We ran optB88-vdW on Zr2NSe in P4/mmm and found that its volume of the unit cell (Z = 1) is 67.54 Å³.